DFT results

GeTa3(PO4)6 (R3)
functional: DFT-r2SCAN
net magnetization: 0.03 μB per atom

AgZr₂(PO₄)₃ (silver zirconium phosphate) (R-3c, rhombohedral)
functional: DFT-r2SCAN
electric field gradient Vzz at P: 0.34 ×10²¹ V/m²
EFG asymmetry parameter η at the P site: 0.43

K₂ThSeS₂ (C2/m, monoclinic), point defect Th_K, site 2d at 0 0.5 0.5
functional: r2SCAN+rVV10 with HSE06 band edges
transition level ε(+2/+3) measured from the VBM: 2.43 eV
transition level ε(+2/+3) measured down from the CBM: 1.23 eV
transition level ε(+1/+2) measured from the VBM: 2.80 eV
transition level ε(+1/+2) measured down from the CBM: 0.87 eV
transition level ε(0/+1) measured from the VBM: 3.08 eV
transition level ε(0/+1) measured down from the CBM: 0.59 eV

La₂PdSi₃ (P6/mmm, hexagonal)
functional: DFT-r2SCAN
imaginary dielectric function ε2 (interband only) at 3 eV: 14
imaginary dielectric function ε2 (interband only) at 5 eV: 9.4

Na₃IBr₂ (Immm, orthorhombic)
functional: r2SCAN+rVV10
hole eff. mass (a direction): 0.45 mₑ
effective mass of holes in the b direction: 6.9 mₑ

cubic scandium oxide, point defect Feᵢ
functional: DFT-HSE06
remark: further charges may be stable
transition level ε(+3/+4) measured down from the CBM: 5.34 eV
transition level ε(+2/+3) measured down from the CBM: 3.95 eV

C19H14F3OP (P-1)
functional: r2SCAN+rVV10
m*_DOS (electrons): 6.9 mₑ
conduction-band effective DOS at 300 K: 4.5e+20 cm^-3
spacing of the two lowest CBs: 0.01 eV
hole eff. mass: 10 mₑ
hole density-of-states effective mass: 8.1 mₑ
valence-band effective DOS at 300 K: 5.8e+20 cm^-3

MnSeO₄ (manganese selenate) (Pnma, orthorhombic), at 300 K
functional: r2SCAN+U
heat-carrier mean free path (median): 8.6 nm
median heat-carrier speed: 2.4 km s⁻¹
thermal-conductivity-weighted median phonon lifetime: 3.3 ps

Ga₄AlInN₆ (Cmmm, orthorhombic), +0.8% uniaxial strain along [001]
functional: DFT-PBEsol
V/N: 9.9 Å³/atom

LaZrFe₂Ge₂C (Cm, monoclinic)
functional: DFT-r2SCAN
La 5d orbital occupancy per atom: 2.4
La 4f orbital occupancy per atom: 0.2
La 4f-band center vs. EF (occupied states): -2.22 eV
Zr 4d orbital occupancy per atom: 2.9
Zr 4d-band center vs. EF (occupied states): -2.57 eV
Fe 3d orbital occupancy per atom: 6.6

C₁₇H₁₆OS (P-1, triclinic)
functional: r2SCAN+rVV10
stiffness matrix element C11: 14.5 GPa
stiffness matrix element C12: 9.2 GPa
stiffness matrix element C13: 8.0 GPa
stiffness matrix element C22: 18.6 GPa
stiffness matrix element C23: 9.7 GPa
stiffness matrix element C33: 21.1 GPa

AgIn₅Ga₂ (Cmcm, orthorhombic)
functional: DFT-r2SCAN
CIELAB lightness L*: 95
CIELAB a*: 0.00
yellowness (b*): 0.00
CIELAB chroma C*: 0.00